First-principles data

orthorhombic ISbTe [No. 62] | an optimally tuned hybrid (PBE-based, with a spin-orbit correction) | theoretical E_g^dir − E_g (optimally tuned hybrid) 0.10 eV